Calculated properties

We ran r²SCAN on RbRu2O6 (Fd-3m) and found that its cell volume V is 1022 Å³ and its number of formula units Z is 8.
When ZrN (P63/mmc) is calculated with r²SCAN-L, the volume of the unit cell is 48.43 Å³ and the number of atoms in the cell is 4.
We ran MACE-MPA-0 (machine-learned potential) on Zr3NbIn2C2 (P3m1) and found that its volume of the unit cell is 142.1 Å³ and its number of formula units Z is 1.
When SrCa3Cu4 (P3m1) is calculated with HSE, the volume of the conventional unit cell is 229.3 Å³, the number of formula units Z is 1 and the volume per atom is 28.66 Å³.
We ran r²SCAN+U on Cu3TiCl2F6 (P-1) and found that its cell volume V is 209.6 Å³ and its number of formula units Z is 1.
When Hf3Os4Ga2 (I4/mmm) is calculated with r²SCAN, the cell volume V (Z = 2) is 289.6 Å³ and the volume per atom is 16.09 Å³.
We ran SevenNet-l3i5 (machine-learned potential) on Sc4O3S3 (R32) and found that its cell volume (hexagonal axes) is 482.0 Å³, its number of atoms in the cell is 30 and its volume per atom is 16.07 Å³.
When Pt2CuAl (I4/mmm) is calculated with DFT-LDA, the conventional cell volume is 106.2 Å³, the number of formula units Z is 2 and the volume per atom is 13.28 Å³.
We ran GGA-PBEsol on RuCuAl3 (I4mm) and found that its cell volume V is 134.7 Å³ and its number of atoms in the cell is 10.
When rock salt AlAs (Fm-3m) is calculated with GGA-PBE, the unit cell volume is 149.4 Å³ and the number of atoms in the cell is 8.
When La3TlN (Pm-3m) is calculated with GGA-PBE, the cell volume V is 136.0 Å³ and the number of atoms in the cell is 5.
When SbClF6 (C2/m) is calculated with r²SCAN+rVV10, the cell volume V is 247.7 Å³, the number of formula units Z is 2 and the volume per atom is 15.48 Å³.
We ran r²SCAN+D3(BJ)-ATM+SOC on La2CdCu (Amm2) and found that its unit cell volume is 217.8 Å³ and its number of formula units Z is 2.
When LaNiGe3 (I4mm) is calculated with mBEEF, the unit cell volume is 184.2 Å³ and the number of formula units Z is 2.
When Pb5Se4Te (P63/mmc) is calculated with PET-OMat-S (machine-learned potential), the unit cell volume is 765.9 Å³ and the number of atoms in the cell is 20.
When SnB4O7 (Pmn21) is calculated with r²SCAN, the unit cell volume is 205.0 Å³, the number of formula units Z is 2 and the volume per atom is 8.540 Å³.
We ran DFT-LDA on SrCuGe (P63/mmc) and found that its volume of the unit cell (Z = 2) is 132.6 Å³.
We ran GGA-PBEsol on Pt8In2Te (P4/mmm) and found that its unit cell volume is 185.3 Å³ and its number of formula units Z is 1.
We ran r²SCAN-L on Ti2NiSi2 (P4/mbm) and found that its unit cell volume is 137.8 Å³ and its number of formula units Z is 2.
We ran PET-OMat-S (machine-learned potential) on Ge6Si3C (I-4m2) and found that its unit cell volume is 402.5 Å³, its number of atoms in the cell is 20 and its volume per atom is 20.12 Å³.
We ran PET-OMAD-S+D3(BJ) (machine-learned potential) on BaAlSiH (P3m1) and found that its volume of the conventional unit cell is 77.96 Å³ and its number of atoms in the cell is 4.
When Ge3Se4O2 (P1) is calculated with r²SCAN, the cell volume is 209.4 Å³ and the number of formula units Z is 1.
We ran HSE on Mg3S2Se (Immm) and found that its unit cell volume is 221.7 Å³, its number of atoms in the cell is 12 and its volume per atom is 18.47 Å³.
When NaLi3Cl4 (Imm2) is calculated with r²SCAN, the volume of the unit cell (16 atoms) is 343.6 Å³.